First-principles data

Task: estimate the r²SCAN result for silicon(100) with an Er5Si3 overlayer, with segregated B.
Answer: interfacial energy γ 0.63 J/m²

Task: estimate the r²SCAN result for zinc oxide (0001) with a Zr5Ge3 overlayer.
Answer: interfacial energy γ -2.56 J/m²

Q: What does r²SCAN give for Nb3Sn on AlGaN2(10-10)?
A: The interfacial energy γ is 1.56 J/m².

Q: What does r²SCAN give for InAlAs2(001) with a titanium monoboride overlayer?
A: The interfacial energy γ is 1.11 J/m².